- ScGaS3 (scandium gallium sulfide) (#62), conduction-band electrons: HSE06 with spin–orbit coupling S (600 K, doping 1e+18 cm⁻³) -720 μV/K, S (600 K, doping 1e+19 cm⁻³) -522 μV/K, S (600 K, doping 1e+20 cm⁻³) -325 μV/K, S (600 K, doping 1e+21 cm⁻³) -139 μV/K
- TiSn3O8 (titanium tin oxide) (#71), conduction-band electrons: HSE06 with spin–orbit coupling S (600 K, doping 1e+18 cm⁻³) -637 μV/K, S (600 K, doping 1e+19 cm⁻³) -440 μV/K, S (600 K, doping 1e+20 cm⁻³) -250 μV/K, S (600 K, doping 1e+21 cm⁻³) -99 μV/K
- MgZnTe2 (R3m), holes: HSE06 with spin–orbit coupling S (600 K, doping 1e+18 cm⁻³) 582 μV/K, S (600 K, doping 1e+19 cm⁻³) 386 μV/K, S (600 K, doping 1e+20 cm⁻³) 204 μV/K, S (600 K, doping 1e+21 cm⁻³) 67 μV/K
- MgCN2 (#194), holes: HSE06 with spin–orbit coupling S (600 K, doping 1e+18 cm⁻³) 736 μV/K, S (600 K, doping 1e+19 cm⁻³) 538 μV/K, S (600 K, doping 1e+20 cm⁻³) 342 μV/K, S (600 K, doping 1e+21 cm⁻³) 159 μV/K
- SrNb2O6 (strontium niobium oxide) (#12), holes: HSE06 with spin–orbit coupling S (600 K, doping 1e+18 cm⁻³) 821 μV/K, S (600 K, doping 1e+19 cm⁻³) 623 μV/K, S (600 K, doping 1e+20 cm⁻³) 425 μV/K, S (600 K, doping 1e+21 cm⁻³) 234 μV/K
- K2Cd(N3)4 (C2/m), holes: r²SCAN with spin–orbit coupling S (600 K, doping 1e+18 cm⁻³) 776 μV/K, S (600 K, doping 1e+19 cm⁻³) 578 μV/K, S (600 K, doping 1e+20 cm⁻³) 380 μV/K, S (600 K, doping 1e+21 cm⁻³) 184 μV/K